Simulation summary

r2SCAN predicts that AgGa3Sr2 in Pmm2, No. 25 has an Ag-site Vzz of 14.8 ×10²¹ V/m² and an EFG asymmetry parameter η at the Ag site of 0.64. r2SCAN gives CoZn11Zr in C2/m, No. 12 a density of states at the Fermi level of 0.32 per eV per atom. r2SCAN+rVV10 predicts that MgCN2(01-12) [R-3m] with a CoPt(001) [P4/mmm] overlayer (remark: this method failed a lab check: work of separation) has a work of separation W_sep of 0.879 J/m^2. r2SCAN predicts that O17Si5SrYb4 in P2_1/m, No. 11 has a net magnetization of 0.00 Bohr magnetons per atom. r2SCAN+rVV10 gives I2O7Ti in Cmc2_1, No. 36 a dE_g/dP of -73.4 meV/GPa, a calculated bandgap volume deformation potential αV of 2.82 eV, a calculated volume deformation potential of the minimum direct band gap of 1.72 eV and a bulk modulus under hydrostatic loading of 38.4 GPa. r2SCAN+rVV10 gives C4H5NO3 in P2_12_12_1, No. 19 an energy above hull (E_hull) of 297 meV atom⁻¹, an E_coh of 4.74 eV/atom and a density of 1.66 g cm⁻³. r2SCAN+SOC predicts that BaO3Sn2 in Imma, No. 74 (remark: The undoped crystal's own electrons and holes change the coefficient by 10 μV/K or more up to 10¹⁸ per cm³ at 900 K, and the second set's often at heavier doping and lower temperature too. Those values hang on the gap, and on giving electrons and holes the same relaxation time. r2SCAN usually makes a gap too narrow. HSE06 gives these bands a gap of 1.28 eV) has an undoped Seebeck coefficient at 600 K of -152 uV/K and an undoped Seebeck coefficient at 900 K of -104 uV/K. r2SCAN predicts that Sr2Pd7Al12 in P-6 has a CIELAB lightness of 78, an a* value of 3, a b* coordinate in CIELAB colour space of 6 and a colour coordinate C* (CIELAB) of 7.